Calculated properties

Crystal; Symmetry; System; Method; Remark; Calculated band-gap energy [eV]
monoclinic Ba2Al; C2/m; -; HSE06; -; 0.00
monoclinic BaY(BO3)2; C2/c; -; HSE06; -; 0.00
tetragonal Mg4Co2TiO8; I4/mmm; -; HSE06; -; 3.82
rhombohedral PdPbF6; R-3m; -; HSE06; -; 3.27
tetragonal K5Ag4TbCu4F32; P4; -; HSE06; 4f levels left out; 3.64
monoclinic BaTa2S6; C2/m; -; r2SCANh; -; 2.05
MgHg6Se5Te2; R3m; -2.4% biaxial strain in the (0001) plane, other dimensions held; HSE06; -; 0.00
orthorhombic NbTiSe4; Cmmm; -; LDA; -; 0.00